First-principles data

- 3R-niobium diselenide: r²SCAN+rVV10 Δa/a0 in percent at a ΔV/V0 of 1% 0.14, % change in c per 1% change in cell volume 0.72
- K2NiF4-type Sr2VO4: r²SCAN+U Δa/a0 in percent at a ΔV/V0 of 1% 0.35, % change in c per 1% change in cell volume 0.29
- B2S2O9 [C2, no. 5]: r²SCAN+rVV10 Δa/a0 in percent at a ΔV/V0 of 1% 0.04, percentage b-axis strain at 1% volumetric strain 0.19, % change in c per 1% change in cell volume 0.75
- BaNi2P4 [Immm]: r²SCAN Δa/a0 in percent at a ΔV/V0 of 1% 0.37, percentage b-axis strain at 1% volumetric strain 0.32, % change in c per 1% change in cell volume 0.31
- MnCo2 [P-3m1, no. 164]: r²SCAN Δa/a0 in percent at a ΔV/V0 of 1% 0.32, % change in c per 1% change in cell volume 0.35
- HgCd2S3 [Cc]: r²SCAN+rVV10 Δa/a0 in percent at a ΔV/V0 of 1% 0.33, percentage b-axis strain at 1% volumetric strain 0.34, % change in c per 1% change in cell volume 0.33
- calcite-type nickel carbonate: r²SCAN+U Δa/a0 in percent at a ΔV/V0 of 1% 0.22, % change in c per 1% change in cell volume 0.57
- dihafnium sulfide [P6_3/mmc, no. 194]: r²SCAN Δa/a0 in percent at a ΔV/V0 of 1% 0.38, % change in c per 1% change in cell volume 0.24
- TiCuSi [Pnma, no. 62]: r²SCAN Δa/a0 in percent at a ΔV/V0 of 1% 0.37, percentage b-axis strain at 1% volumetric strain 0.30, % change in c per 1% change in cell volume 0.33
- sodium aluminum molybdate [C2/c, no. 15]: r²SCAN Δa/a0 in percent at a ΔV/V0 of 1% 0.08, percentage b-axis strain at 1% volumetric strain 0.24, % change in c per 1% change in cell volume 0.68
- hexagonal tantalum diboride: r²SCAN Δa/a0 in percent at a ΔV/V0 of 1% 0.29, % change in c per 1% change in cell volume 0.41
- tritin octafluoride [P2_1/c, no. 14]: r²SCAN+rVV10 Δa/a0 in percent at a ΔV/V0 of 1% 0.64, percentage b-axis strain at 1% volumetric strain 0.22, % change in c per 1% change in cell volume 0.11
- ε-dititanium nitride [P4_2/mnm, no. 136]: r²SCAN Δa/a0 in percent at a ΔV/V0 of 1% 0.35, % change in c per 1% change in cell volume 0.30